r²SCAN run on La₂Pt₄Ga₃Bi in P-4m2 finished: ε2^inter(0.5 eV) = 69, ε2^inter(0.75 eV) = 58, ε2^inter(1 eV) = 37, ε2^inter(1.25 eV) = 28, ε2^inter(1.5 eV) = 23, ε2^inter(2 eV) = 13
Boltzmann equation in the hybrid HSE06, with In's mass set to 300 run on ZrTiInN in P-3m1, temperature: 300, mass of: In, mass: 300.0 finished: mean relative phonon linewidth at room temperature (BTE, HSE06, one element's mass changed) = 0.73 %, relative coherence contribution to the lattice thermal conductivity at room temperature (BTE, HSE06, mass of one element modified) = 0.55 %, four-phonon scattering fraction for heat-carrying phonons at room temperature (BTE, HSE06, one element's mass changed) = 9.9 %, phonon mean free path at 50% cumulative lattice thermal conductivity at room temperature (BTE, HSE06, one element's mass changed) = 41.7 nm
r²SCAN run on CsAs3O8 in C2/c finished: bulk modulus B = 67 GPa
DD-RSH-CAM run on Na₂BeB₂O₅ in C2/c, N dopant on an O site, on the 4e position, fractional coordinates 0, 0.43, 0.25 (remark: further charges may be stable) finished: (+3/+1) defect level above the top of the valence band = 1.93 eV, (+3/+1) defect level below the bottom of the conduction band = 7.71 eV, (+1/0) defect level above the top of the valence band = 2.75 eV, donor ionization energy (+1/0) = 6.89 eV, acceptor ionization energy (0/−1) = 5.36 eV, (0/−1) defect level below the bottom of the conduction band = 4.28 eV
dielectric-dependent PBE0 run on a-Al₀.₉Hf₀.₁O₁.₁₃N₀.₂₈/GaN interface (remark: a learned potential made the glass) finished: calculated Eg of the dielectric = 5.71 eV
r2SCAN+rVV10 run on Co(CH₄N₂S)₂(SCN)₂ in P-1 finished: second-order elastic constant C24 = 2.9 GPa, second-order elastic constant C25 = -0.2 GPa, second-order elastic constant C26 = -6.4 GPa, second-order elastic constant C34 = 2.6 GPa, second-order elastic constant C35 = -3.6 GPa, second-order elastic constant C36 = -10.0 GPa
r2SCAN+U run on CoAuO₂ in R-3m, 300 K finished: cubic-to-harmonic force ratio in percent at classical thermal displacements = 13, percent 4-phonon contribution to τ⁻¹ of heat-carrying phonons = 10, off-diagonal contribution to lattice thermal conductivity in percent = 0.00
r2SCAN with HSE06 band edges run on Zn₃O(SO₄)₂ in P2₁/m, C dopant on an O site, on the 2e position, fractional coordinates 0.63, 0.25, 0.26 finished: (−1/−2) defect level above the top of the valence band = 4.24 eV, (−1/−2) defect level below the bottom of the conduction band = 1.38 eV
r²SCAN run on MnFe₂ in Cmcm finished: 400–700 nm absorption cross section per volume of a sphere in water in the small-particle limit = 17 μm²/μm³, 700–1350 nm absorption cross section per volume of a sphere in water in the small-particle limit = 6.9 μm²/μm³
r²SCAN run on Sc₄Pd₅Au in C2/m finished: second-order elastic constant C44 = 10.0 GPa, second-order elastic constant C55 = 38.7 GPa, second-order elastic constant C66 = 28.6 GPa, second-order elastic constant C15 = 21.1 GPa, second-order elastic constant C25 = -13.2 GPa, second-order elastic constant C35 = -16.1 GPa
r2SCAN+rVV10 run on C₂₀H₂₆O₁₆Zn₂ in P-1 finished: shear modulus μ = 10.7 GPa, Young's modulus = 28.7 GPa, Poisson ratio = 0.34, calculated density = 1.92 g/cm³, bulk modulus (K) = 21.7 GPa, elastic anisotropy index Aᵁ = 9.7
rev-vdW-DF2 run on WVSi₂C₄ in P3m1 finished: calculated electronic band gap = 0.00 eV
PBEsol run on TiSi3Ge4 in Pm finished: V/N = 19.1 A^3/atom
HSE06 + spin-orbit coupling run on Ca2Ti7O16 in R-3, holes finished: Seebeck coefficient (1e+18 cm⁻³ doping, 600 K) = 766 μV K⁻¹, Seebeck coefficient (1e+19 cm⁻³ doping, 600 K) = 567 μV K⁻¹, Seebeck coefficient (1e+20 cm⁻³ doping, 600 K) = 370 μV K⁻¹, Seebeck coefficient (1e+21 cm⁻³ doping, 600 K) = 186 μV K⁻¹
r2SCAN+rVV10 run on TaTe₃ in P2₁/m finished: electronic density of states N(EF) with SO coupling = 0.28 per eV per atom
MS-B86bl run on InTe2 in P-3m1 (remark: doubtful: it includes the strain energy of another functional's geometry) finished: E_f = -0.13 eV/atom